First-principles data

Formula; Space group; Theory; Result
beta-AlCo; -; PBEsol+DMFT; γ 2.110 mJ/(mol K²)
Cu6TiGeSe8; F-43m; r²SCAN; "energy above the convex hull 49 meV per atom; crystal binding energy relative to isolated atoms 3.69 eV atom⁻¹; D(EF) 0.84 per eV per atom; band-structure Sommerfeld coefficient γ_band 31.8 mJ/(mol K²); density ρ 5.53 g cm⁻³"
Mg4Sc4CoNi; Cmmm; PBEsol+DMFT; γ 18.96 mJ/(mol K²)
AlAgNb4C2; #187; PBEsol+DMFT; γ 10.512 mJ/(mol K²)